First-principles data

compound; symmetry; functional; depth of the self-trapped hole's level [eV]; hole self-trapping energy [eV]
GaNbO4; C2/m; r²SCAN; 1.80; 0.573